Crystal	Symmetry	Method	Result
InCmBr₆	C2	r²SCAN+rVV10	total magnetic moment 7 μB per formula unit; volume magnetization μ_0M 0.31 T
PuCm₆O₁₂	R3̄	r²SCAN	total magnetic moment 44 μB per formula unit; volume magnetization μ_0M 1.78 T; spin polarization of the density of states at the Fermi level 100 %
Cm5Tc2O12	C2/m	r²SCAN	total magnetic moment 0.00 μB per formula unit